First-principles data

[PET-OMATPES (a learned potential that was trained on r²SCAN), at its own relaxed structure and not DFT's] C40 NbSi2 [P6222]: conventional cell volume (Z = 3) = 131.8 Å³, volume per atom = 14.64 Å³
[DFT-LDA] RbAgS [P-6m2]: conventional cell volume = 74.79 Å³, number of formula units Z = 1, volume per atom = 24.93 Å³
[MACE-MPA-0 (machine-learned potential)] LaCaPO [R-3m]: conventional cell volume (hexagonal axes, 24 atoms) = 542.4 Å³
[GGA-PBEsol] CaCuTe2 [P4/mmm]: conventional cell volume (4 atoms) = 104.2 Å³
[r²SCAN] TaRhGe [Pnma]: conventional cell volume (12 atoms) = 182.8 Å³
[r²SCAN+rVV10] Sr3BSbN2 [Pnma]: conventional cell volume = 728.0 Å³, number of atoms in the cell = 28
[PET-OMat-S (machine-learned potential)] Y4Zr4BiSb3 [Amm2]: conventional cell volume (24 atoms) = 616.4 Å³, volume per atom = 25.69 Å³
[r²SCAN] K2Cu2Te5 [Cmcm]: conventional cell volume (36 atoms) = 1077 Å³
[r²SCAN+U] Na3MnGa3O8 [R-3m]: conventional cell volume (hexagonal axes, Z = 3) = 484.2 Å³
[r²SCAN+rVV10] MgCdTe2 [R3m]: conventional cell volume (hexagonal axes) = 407.8 Å³, number of formula units Z = 3, volume per atom = 33.98 Å³
[r²SCAN] LiLa(CO3)2 [C2/c]: conventional cell volume (40 atoms) = 452.8 Å³, volume per atom = 11.32 Å³
[r²SCAN] YAsTe [Pnma]: conventional cell volume = 305.5 Å³, number of formula units Z = 4, volume per atom = 25.46 Å³
[GGA-PBEsol] RhSn2 [I4/mcm]: conventional cell volume (12 atoms) = 232.9 Å³
[rev-vdW-DF2] TiSe2 [R-3m]: conventional cell volume (hexagonal axes) = 200.4 Å³, number of atoms in the cell = 9
[HSE] TaMo [Fd-3m]: conventional cell volume (16 atoms) = 264.3 Å³
[r²SCAN] PdZnP [Pnma]: conventional cell volume (Z = 4) = 225.8 Å³, volume per atom = 18.82 Å³
[GGA-PBEsol] marcasite FeTe2 [Pnnm]: conventional cell volume = 122.2 Å³, number of atoms in the cell = 6
[r²SCAN] Sm2Mg3Hg [R-3m]: conventional cell volume (hexagonal axes, 18 atoms) = 451.3 Å³, volume per atom = 25.07 Å³
[r²SCAN+rVV10] Rh4Co [I4/m]: conventional cell volume (Z = 2) = 132.0 Å³
[MACE-MPA-0 (machine-learned potential)] BaSr2ZrSn2O9 [P3m1]: conventional cell volume (Z = 1) = 216.1 Å³, volume per atom = 14.41 Å³
[GGA-PBEsol] LiNiOS [R3m]: conventional cell volume (hexagonal axes) = 132.4 Å³, number of formula units Z = 3, volume per atom = 11.03 Å³
[HSE] BiAlO3 [Pcca]: conventional cell volume = 267.4 Å³, number of formula units Z = 4
[r²SCAN+SOC] HfGaSi [Imma]: conventional cell volume = 191.6 Å³, number of formula units Z = 4
[HSE] huntite-type GdFe3(BO3)4: conventional cell volume (hexagonal axes) = 601.2 Å³, number of atoms in the cell = 60
[DFT-LDA] Ge3SnS2Te2 [P4/mmm]: conventional cell volume = 189.4 Å³, number of atoms in the cell = 8
[PET-OMat-S (machine-learned potential)] La8P4SeS2 [C2/m]: conventional cell volume (30 atoms) = 858.4 Å³
[r²SCAN+U] WO(PO4) [Pna21]: conventional cell volume (Z = 4) = 392.3 Å³
[r²SCAN+rVV10] Cd4Se3S [Pmn21]: conventional cell volume (16 atoms) = 440.3 Å³
[r²SCAN] 2H-WSeS [P63mc]: conventional cell volume (6 atoms) = 121.7 Å³
[DFT-LDA] CdI2-type FeI2: conventional cell volume (3 atoms) = 84.04 Å³
[HSE] GeIrF6 [R-3] (remark: doubtful: it relaxed to a cell whose proportions differ from the given one's by over 8%): conventional cell volume (hexagonal axes, Z = 3) = 342.5 Å³
[r²SCAN] MgIrAl2 [P42/mnm]: conventional cell volume = 286.7 Å³, number of formula units Z = 4, volume per atom = 17.92 Å³